Simulation summary

r²SCAN+SOC predicts that holes in triclinic BiNbO4 (P-1) has a S (600 K, doping 1e+18 cm⁻³) of 664 μV/K, a S (600 K, doping 1e+19 cm⁻³) of 465 μV/K, a S (600 K, doping 1e+20 cm⁻³) of 268 μV/K and a S (600 K, doping 1e+21 cm⁻³) of 80 μV/K. r²SCAN+SOC predicts that holes in matlockite-type SrBrF (P4/nmm) has a S (600 K, doping 1e+18 cm⁻³) of 777 μV/K, a S (600 K, doping 1e+19 cm⁻³) of 579 μV/K, a S (600 K, doping 1e+20 cm⁻³) of 383 μV/K and a S (600 K, doping 1e+21 cm⁻³) of 201 μV/K. HSE06+SOC predicts that holes in triclinic SrH4P2O6 (P-1) (remark: The holes are so heavy that they may hop rather than move in bands, which the calculation assumes) has a S (600 K, doping 1e+18 cm⁻³) of 825 μV/K, a S (600 K, doping 1e+19 cm⁻³) of 627 μV/K, a S (600 K, doping 1e+20 cm⁻³) of 428 μV/K and a S (600 K, doping 1e+21 cm⁻³) of 230 μV/K. r²SCAN+SOC predicts that electrons in cubic (NH4)2NaInF6 (Fm-3m) has a S (600 K, doping 1e+18 cm⁻³) of -508 μV/K, a S (600 K, doping 1e+19 cm⁻³) of -312 μV/K and a S (600 K, doping 1e+20 cm⁻³) of -135 μV/K. r²SCAN+SOC predicts that holes in rhombohedral Ca3(PO4)2 (R-3m) has a S (600 K, doping 1e+18 cm⁻³) of 820 μV/K, a S (600 K, doping 1e+19 cm⁻³) of 622 μV/K, a S (600 K, doping 1e+20 cm⁻³) of 424 μV/K and a S (600 K, doping 1e+21 cm⁻³) of 229 μV/K. HSE06+SOC gives electrons in monoclinic C4H10CaN2O10 (C2/c) (remark: The electrons are so heavy that they may hop rather than move in bands, which the calculation assumes) a S (600 K, doping 1e+18 cm⁻³) of -748 μV/K, a S (600 K, doping 1e+19 cm⁻³) of -550 μV/K, a S (600 K, doping 1e+20 cm⁻³) of -351 μV/K and a S (600 K, doping 1e+21 cm⁻³) of -153 μV/K. HSE06+SOC gives holes in monoclinic ordered Mg0.5Zn0.5Te (Cm) a S (600 K, doping 1e+18 cm⁻³) of 589 μV/K, a S (600 K, doping 1e+19 cm⁻³) of 393 μV/K, a S (600 K, doping 1e+20 cm⁻³) of 208 μV/K and a S (600 K, doping 1e+21 cm⁻³) of 67 μV/K. r²SCAN+SOC predicts that holes in triclinic WSb2O6 (P-1) has a S (600 K, doping 1e+18 cm⁻³) of 704 μV/K, a S (600 K, doping 1e+19 cm⁻³) of 506 μV/K, a S (600 K, doping 1e+20 cm⁻³) of 310 μV/K and a S (600 K, doping 1e+21 cm⁻³) of 125 μV/K. r²SCAN+SOC predicts that holes in rhombohedral InS (R3m) has a S (600 K, doping 1e+18 cm⁻³) of 555 μV/K, a S (600 K, doping 1e+19 cm⁻³) of 358 μV/K, a S (600 K, doping 1e+20 cm⁻³) of 173 μV/K and a S (600 K, doping 1e+21 cm⁻³) of 50 μV/K. r²SCAN+SOC predicts that electrons in tetragonal Sr4Zr3O10 (I4/mmm) has a S (600 K, doping 1e+18 cm⁻³) of -561 μV/K, a S (600 K, doping 1e+19 cm⁻³) of -363 μV/K, a S (600 K, doping 1e+20 cm⁻³) of -173 μV/K and a S (600 K, doping 1e+21 cm⁻³) of -62 μV/K. r²SCAN+SOC predicts that electrons in Zn3Al2SeS5 (R3) has a S (600 K, doping 1e+18 cm⁻³) of -403 μV/K, a S (600 K, doping 1e+19 cm⁻³) of -215 μV/K and a S (600 K, doping 1e+20 cm⁻³) of -105 μV/K. HSE06+SOC predicts that electrons in monoclinic YScW2N6 (C2/c) has a S (600 K, doping 1e+18 cm⁻³) of -668 μV/K, a S (600 K, doping 1e+19 cm⁻³) of -470 μV/K, a S (600 K, doping 1e+20 cm⁻³) of -275 μV/K and a S (600 K, doping 1e+21 cm⁻³) of -104 μV/K.